DFT results

monoclinic NaCr$_{2}$Cl$_{6}$ [C2/m] | r2SCAN+U | net spin moment 0.78 Bohr magnetons per atom
tetragonal Ti$_{2}$VGe$_{2}$ [P4/mbm], (100) surface plane, 13.1 Å thick layer | BEEF-vdW | net spin moment 0.21 Bohr magnetons per atom
monoclinic MgCuF$_{4}$ [P2$_{1}$/c] | PBEsol+SOC | net spin moment 0.17 Bohr magnetons per atom
MgFeSn4 [I4/mcm] | r2SCAN meta-GGA | net spin moment 0.00 Bohr magnetons per atom
rhombohedral Ag$_{4}$CuBr$_{5}$ [R3m] | r2SCAN meta-GGA | net spin moment 0.00 Bohr magnetons per atom
tetragonal Fe$_{2}$GeS$_{4}$ (iron thiogermanate) [I$\bar{4}$2m] | DFT (PBEsol) | net spin moment 0.00 Bohr magnetons per atom
tetragonal Ta$_{5}$CrFe$_{4}$ [P4/mmm] | r2SCAN meta-GGA | net spin moment 0.31 Bohr magnetons per atom
trigonal Li$_{3}$GeS$_{2}$ [P$\bar{3}$m1] | r2SCAN meta-GGA | net spin moment 0.00 Bohr magnetons per atom
tetragonal KNaPa$_{2}$S$_{5}$ [I4/mcm] | r2SCAN meta-GGA | net spin moment 0.22 Bohr magnetons per atom
WFe2AuN [P4/mmm, tetragonal] | mBEEF (remark: not the ground state) | net spin moment 1.03 Bohr magnetons per atom
K2PbCuCl6 [P21/c] | r2SCAN+U+rVV10 | net spin moment 0.00 Bohr magnetons per atom
hexagonal UNi$_{2}$Al$_{3}$ [P6/mmm] | HSE06 hybrid DFT (remark: not the ground state) | net spin moment 0.39 Bohr magnetons per atom
V8Rh [R-3] | r2SCAN meta-GGA | net spin moment 0.00 Bohr magnetons per atom
monoclinic Ba$_{2}$NpHfO$_{6}$ [C2/m] | r2SCAN+U | net spin moment 0.00 Bohr magnetons per atom
rhombohedral Mg$_{7}$NiO$_{8}$ [R$\bar{3}$m] | r2SCAN+U (remark: the magnetic order is undecided) | net spin moment 0.12 Bohr magnetons per atom
Ti5Zn2Al [I4/mmm] | r2SCAN meta-GGA | net spin moment 0.29 Bohr magnetons per atom
orthorhombic ZnRh$_{3}$O$_{6}$ [Cmmm] | r2SCAN meta-GGA | net spin moment 0.03 Bohr magnetons per atom
tetragonal V$_{4}$Rh$_{5}$Pt$_{4}$ [I4/m] | r2SCAN meta-GGA | net spin moment 0.19 Bohr magnetons per atom
ZrNbN2 [P4/nmm] | r2SCAN meta-GGA | net spin moment 0.00 Bohr magnetons per atom
monoclinic Na$_{3}$Sc$_{2}$RuO$_{6}$ [C2/m] | r2SCAN meta-GGA | net spin moment 0.08 Bohr magnetons per atom
tetragonal Sc$_{9}$Hf$_{2}$Zr [P4/mmm] | r2SCAN meta-GGA | net spin moment 0.00 Bohr magnetons per atom
orthorhombic CuAsSe [Pnma] | r2SCAN meta-GGA | net spin moment 0.00 Bohr magnetons per atom
Pd5RhCo10 [C222] | DFT (PBEsol) (remark: doubtful) | net spin moment 1.26 Bohr magnetons per atom
UHBr2 [R3m] | r2SCAN+rVV10 | net spin moment 0.00 Bohr magnetons per atom